r2SCAN with HSE06 band edges predicts that H in an interstitial position (H_i) in Y3IrO6 (No. 148) (in the growth that favours it most) has an E_f(q = +1, E_F = E_VBM) of 0.61 eV, an E_f(q = 0, E_F = E_VBM) of 2.94 eV and an E_f(q = -1, E_F = E_VBM) of 4.02 eV. r2SCAN+U predicts that BiFe2ScO6 (No. 146) (at 600 K) has a κ_lat of 2.4 W m-1 K-1, an isotopically pure lattice thermal conductivity of 2.4 W m-1 K-1, a lattice thermal conductivity at a crystallite size of 100 nm of 2.0 W m-1 K-1, a thermal diffusivity of the lattice of 0.71 mm²/s, an isochoric volumetric heat capacity of 3.34 MJ/(m³ K) and a C_v-weighted anharmonic phonon linewidth as % of frequency of 7.5. hybrid DFT (HSE06) gives Na2CdSnS4 (No. 82) a calculated band-gap energy of 2.97 eV. r2SCAN+rVV10 predicts that low-temperature GeS2 (No. 43) (at 600 K) has a frequency at 50% cumulative lattice thermal conductivity of 37 cm⁻¹ and a frequency at 90% cumulative lattice thermal conductivity of 204 cm⁻¹. DFT-PBEsol gives InGeTe2 (R-3m) a calculated band-gap energy of 0.00 eV. hybrid DFT (HSE06) predicts that Ra(IO3)2 (No. 15) has a calculated minimum direct band gap of 5.18 eV, a calculated E_g (with SOC) of 5.04 eV and a calculated lowest direct energy gap with spin–orbit effects of 5.12 eV. r2SCAN+rVV10 gives ZnMnIn4Se8 (No. 81) a G-modulus of 18.2 GPa, a Young's modulus of 46.7 GPa, a Poisson's coefficient ν of 0.28, a ρ of 5.28 g/cm³, a bulk modulus of elasticity of 36.1 GPa and an A^U of 1.2. DFT (r2SCAN) predicts that Sm2Mo3O12 (No. 15) has a frequency of the strongest IR mode of 692 cm⁻¹, an integrated IR intensity (strongest peak) of 2991 km/mol, a total infrared intensity of 15200 km/mol and a highest LO frequency of the IR-active modes of 962 cm⁻¹. hybrid DFT (HSE06) predicts that Ba3PbTa2O9 (No. 164) has a calculated minimum direct band gap of 3.78 eV. DFT (r2SCAN) gives Pt3Ni3Ge4 (No. 8) (at 10 GPa) a N(E) within ~0.2 eV of E_F of 0.387 states/eV per atom. LAK predicts that Ga7N2P5 (No. 119) has a ΔE_f of -0.43 eV atom⁻¹. hybrid DFT (HSE06) gives a BaLaAu2Sn2(11-20) slab (No. 164) (9.6 Å film) a calculated band-gap energy of 0.00 eV. DFT (r2SCAN) gives a randomly mixed alloy of Sc1.25Zr3.75Sn3 (No. 193) a ΔE_f of -0.65 eV atom⁻¹. DFT (r2SCAN) gives L12 NbAl3 a ΔE_f of -0.32 eV atom⁻¹. As measured, NbAl3 (I4/mmm) has a formation enthalpy of -28.4 kcal/mol (298 K). r2SCAN with HSE06 band edges gives Se vacancy in Sr2Bi2O2Se3 (C2/m) (site 4i at 0.37 0 0.29) (remark: further charges may be stable) a zero-phonon line (ZPL) for electron capture at q = +2 of 0.86 eV, a Franck-Condon shift d_FC for capture of an electron by a center of charge +2 of 0.36 eV, a ⟨ħω⟩ (e⁻ capture, initial q = +2) of 21 meV, a Huang–Rhys factor (lower bound) for electron capture in the +2 charge state of 17.1, a classical CC-diagram barrier to nonradiative electron trapping by a defect of charge +2 of 0.17 eV and a luminescence band maximum for radiative capture of an electron by the defect with charge +2 of 0.50 eV. DFT (r2SCAN) predicts that Y12Co6Si (No. 204) (remark: metallic, and in good metals electrons carry most of the heat) has a ratio of bulk modulus to shear modulus of 1.68, a longitudinal elastic wave velocity (v_l) of 4.36 km/s, a sound velocity v_T (shear mode) of 2.51 km/s, a Debye sound velocity v_D of 2.79 km/s, a Θ_D of 290 K and a κ_L,min of 0.63 W m-1 K-1. r2SCAN+rVV10 gives BaLa2S4 (No. 62) (at 600 K) a κ_lat of 1.1 W m-1 K-1, an isotopically pure lattice thermal conductivity of 1.1 W m-1 K-1, a lattice thermal conductivity at a crystallite size of 100 nm of 0.92 W m-1 K-1, a thermal diffusivity of the lattice of 0.73 mm²/s, an isochoric volumetric heat capacity of 1.47 MJ/(m³ K) and a C_v-weighted anharmonic phonon linewidth as % of frequency of 4.7. DFT (r2SCAN) gives CuScS2 (C2/m) (at 300 K) a frequency at 50% cumulative lattice thermal conductivity of 47 cm⁻¹ and a frequency at 90% cumulative lattice thermal conductivity of 130 cm⁻¹. DFT (r2SCAN) predicts that MgRu2Sn2 (No. 127) has a ħω_p (intraband, unscreened) of 3.78 eV, an unscreened plasma energy (minimum over polarisation directions) of 3.52 eV, a lowest-energy plasmon of 1.00 eV, an energy width of the transparent range above the plasmon of 0.00 eV, a solar absorptance of an opaque sample of 50 % and a luminous transmittance T_lum for a 10 nm thin film of 33 %. hybrid DFT (HSE06) gives TiZn2Al5 (C2/m) (+1% biaxial strain in the (010) plane) an atomic volume of 16.3 Å³/atom. DFT (r2SCAN) predicts that orthorhombic Ca2Si (No. 62) (at 600 K) has a median heat-carrier MFP of 5.5 nm, a median speed of heat-carrying phonons of 2.7 km/s and a median heat-carrier lifetime of 1.9 ps. DFT (r2SCAN) predicts that TiIr4Zn2Sn (No. 123) has a resistivity–mean free path product along the worst axis of 32.6 ×10⁻¹⁶ Ω m². DFT (r2SCAN) predicts that TiSnF6 (Fm-3m) has a shortest Ti–F distance of 1.88 Å and a shortest Sn–F distance of 2.39 Å. DFT (r2SCAN) predicts that Ho2Be2SiO7 (P-421m) has an energy separation between the two highest valence bands of 0.00 eV.